According to DFT-r2SCAN, Ba2Ga3Si (P6/mmm, #191) (ε_biax = -3% in the (11-20) plane) has an electronic density of states near the Fermi level (within about 0.4 eV) of 0.438 states/eV per atom, a strain energy per atom of 18.02 meV per atom and a mean in-plane stress σ∥ (positive = tensile) of -3.614 GPa.